Calculated properties

Q: What does r2SCAN give for ZrRh (Cmcm)?
A: The unit-cell volume (16 atoms) is 289.1 Å³.

Q: What does r2SCAN give for monoclinic TbYO2Te (P21/m, No. 11)?
A: The unit-cell volume is 204.6 Å³ and the number of atoms in the cell is 10.

Q: What does r2SCAN give for orthorhombic Ca2AgN (Cmcm, No. 63)?
A: The unit-cell volume (16 atoms) is 324.6 Å³.

Task: estimate the r2SCAN result for Ti3Zn3N (Fd-3m).
Answer: unit-cell volume (Z = 16) 1483 Å³

Task: estimate the r2SCAN result for tetragonal Ni2B (dinickel boride) (I4/mcm, No. 140).
Answer: unit-cell volume (Z = 4) 102.4 Å³ and volume per atom 8.531 Å³

Q: What does LDA give for tetragonal Ge2Si (I4/mmm, No. 139)?
A: The unit-cell volume (6 atoms) is 103.2 Å³ and the volume per atom is 17.21 Å³.

Q: What does r2SCAN+U give for ilmenite-type NiMnO3?
A: The unit-cell volume (hexagonal axes, 30 atoms) is 284.1 Å³.

Q: What does SevenNet-0 (machine-learned potential) give for tetragonal LiCa2RuO6 (I4/m, No. 87)?
A: The unit-cell volume is 227.4 Å³ and the number of atoms in the cell is 20.

Q: What does r2SCAN give for hexagonal ScSe (scandium monoselenide) (P-6m2, No. 187)?
A: The unit-cell volume (2 atoms) is 41.28 Å³.

Q: What does PBEsol give for Cd2SeS (P-4m2)?
A: The unit-cell volume is 105.9 Å³, the number of formula units Z is 1 and the volume per atom is 26.47 Å³.

Task: estimate the PBE result for rhombohedral BaZn(SeO3)2 (R-3, No. 148).
Answer: unit-cell volume (hexagonal axes, 30 atoms) 469.5 Å³

Task: estimate the HSE06+D3 result for trigonal GeGaSbSe (P3m1, No. 156).
Answer: unit-cell volume (4 atoms) 115.0 Å³

Task: estimate the PBEsol result for U2O2Te (I4/mmm).
Answer: unit-cell volume (Z = 2) 182.8 Å³

Task: estimate the r2SCAN+rVV10 result for Zn2GeSiN4 (P21).
Answer: unit-cell volume 172.0 Å³, number of formula units Z 2 and volume per atom 10.75 Å³

Q: What does PBEsol give for Mg3SSeTe (P3m1)?
A: The unit-cell volume is 162.4 Å³ and the number of formula units Z is 1.

Q: What does HSE06 give for tetragonal CdZnPb2Sb4 (I-4, No. 82)?
A: The unit-cell volume is 556.1 Å³, the number of formula units Z is 2 and the volume per atom is 34.76 Å³.